Computed values

Task: estimate the DFT-r2SCAN result for RbLi4Zn3F12 in Im-3.
Answer: formation energy relative to the convex hull 71 meV atom⁻¹, atomization energy per atom 3.79 eV atom⁻¹, density of states at the Fermi energy 0.75 per eV per atom, bare Sommerfeld coefficient 35.4 mJ/(mol K²) and calculated density 4.17 g/cm³